Simulation summary

compound & system & theory & direction-averaged lattice contribution to the thermal conductivity at 300 K [W/(m·K)] & κ$_L$ perpendicular to c at 300 K [W/(m·K)] & c-axis κ$_{lat}$ at 300 K [W/(m·K)] & average lattice thermal conductivity of the isotopically pure crystal at 300 K [W/(m·K)] \\
\hline
cubic Ca$_3$PCl$_3$ & (001) biaxial strain, ε = -1.5% & PET-MAD-S 1.6+D3(BJ) (machine-learned potential) & 4.668 & 4.898 & 4.209 & 4.763 \\